Computed values

With PBEsol, we obtain for a Zn dopant on a Co site (site 3 of 7) in trigonal FeCo7Ni2 (P3m1) (with 14.3% zinc) a density of states N(E) averaged over approximately EF ± 0.4 eV of 0.938 states/eV per atom, a near-EF spin polarization of -46.38 % and a maximum spin magnetic moment on a single atom of 2.340 Bohr magnetons.
With r2SCAN, we obtain for tetragonal MgVSn4 (I4/mcm) a principal component of the electric field gradient at the magnesium site of -1.45 ×10²¹ V/m², an EFG asymmetry parameter η at the Mg site of 0.00, a magnitude of the Mg quadrupole coupling constant of 6.99 MHz, a highest Mg NQR frequency of 2.10 MHz, a principal component of the electric field gradient at the vanadium site of 0.59 ×10²¹ V/m² and an EFG asymmetry parameter η at the V site of 0.00.
Calculations on tetragonal Nb3Os (P4/mmm) with r²SCAN+rVV10 yield a density of states N(E) averaged over approximately EF ± 0.2 eV of 0.456 states/eV per atom and an average band velocity magnitude at EF of 6.322 10⁵ m/s.
With r²SCAN+rVV10, we obtain for monoclinic NaTl5Br6 (C2/m) an electron effective mass of 0.39 m_0.
Calculations on Cu2Zn3Ga (C2/m) with r2SCAN yield a principal component of the electric field gradient at the gallium site of 6.78 ×10²¹ V/m², an EFG asymmetry parameter η at the Ga site of 0.58, a magnitude of the Ga quadrupole coupling constant of 28.0 MHz and a highest Ga NQR frequency of 14.8 MHz.
With MACE-MPA-0+D3(BJ) (machine-learned potential), we obtain for triclinic nitrogen (N) (P-1) an atomic volume of 23.5 Å³ per atom.
Calculations on Li2SrUTe4 (P2/m) with r²SCAN+rVV10 yield an electron m* at 6° relative to the c axis of 1.8 m_0, an electron effective mass along b of 3.3 m_0 and a CB effective mass me* at 6° from the a* direction of 4.4 m_0.
With r²SCAN shifted to the HSE06 gap, we obtain for Tl5AtF8 (I-4) an optical absorption edge at 1 μm⁻¹ (direct transitions only) of 3.65 eV, a theoretical absorption edge offset above Eg of 0.23 eV, an optical absorption edge at 10 μm⁻¹ (direct transitions only) of 4.12 eV, a direct absorption coefficient at 589 nm of 0.00 per μm and a theoretical maximum power conversion efficiency of a 0.5 μm thick solar cell from direct absorption of 0.6 %.
Calculations on HfAgAu4 (C2/m) with r2SCAN yield a Hf 5d projected DOS at the Fermi level (states/eV per Hf atom) of 1.30, an Ag 4d projected DOS at the Fermi level (states/eV per Ag atom) of 0.091 and an Au 5d projected DOS at the Fermi level (states/eV per Au atom) of 0.082.
Calculations on cubic LiCo5Se8 (F-43m) with r2SCAN yield an avg. Bader charge (Li) of 0.86 e, an avg. Bader charge (Co) of 0.62 e and an avg. Bader charge (Se) of -0.49 e.
Calculations on tetragonal SrRhGa (P4/nmm) (-0.75% equibiaxial strain in (001)) with HSE06 yield a theoretical energy gap of 0.00 eV.
With r2SCAN, we obtain for tetragonal HoFe2Si2 (I4/mmm) a ratio of the two largest principal plasma energies (smaller/larger) of 0.73, a solar absorptivity of a planar surface of 47 %, a visible light transmittance of a film 10 nm thick of 32 %, a plasmonic quality factor −ε1/ε2 at 633 nm of 0.00, a R at 633 nm of 47 % and a 633 nm reflectivity contrast between light polarizations of 6 points.
With r²SCAN+SOC, we obtain for GeS (P21/m) (remark: The undoped crystal's own electrons and holes change the coefficient by 10 μV/K or more up to 10¹⁹ per cm³ at 600 K and up to 10¹⁹ at 900 K, and the second set's often at heavier doping and lower temperature too. Those values hang on the gap, and on giving electrons and holes the same relaxation time. r2SCAN usually makes a gap too narrow. HSE06 gives these bands a gap of 0.47 eV) a Seebeck coefficient along the maximum-conductivity direction at zero doping and T = 300 K of -9 μV K⁻¹, a Seebeck coefficient along the maximum-conductivity direction at zero doping and T = 600 K of -7 μV K⁻¹, a Seebeck coefficient along the maximum-conductivity direction at zero doping and T = 900 K of 2 μV K⁻¹, a S (undoped, second-best conducting axis, 300 K) of -15 μV K⁻¹, a S (undoped, second-best conducting axis, 600 K) of -18 μV K⁻¹ and a S (undoped, second-best conducting axis, 900 K) of -29 μV K⁻¹.
Calculations on Mn3Fe2Si3 (P63/mcm) with r2SCAN yield a width of the photon-energy interval showing hyperbolic behaviour of 0.00 eV, a chroma of 2, a CIELAB L* of 77, a redness (a*) of 1, a colour coordinate b* of 1.9 and a minimum principal-axis plasma energy ħω_p,min of 2.67 eV.
Calculations on Cs2CeI4Br2 (C2/m) with r²SCAN+rVV10 yield a principal component of the electric field gradient at the iodine site of 9.48 ×10²¹ V/m², an EFG asymmetry parameter η at the I site of 0.42, a magnitude of the I quadrupole coupling constant of 158 MHz, a highest I NQR frequency of 45.8 MHz, a principal component of the electric field gradient at the bromine site of 4.75 ×10²¹ V/m² and an EFG asymmetry parameter η at the Br site of 0.33.
Calculations on cubic InGa3As4 (P-43m) with r²SCAN+rVV10 and r²SCAN (remark: signs depend on the cell's orientation) yield a piezoelectric coefficient e14 of -0.18 C/m².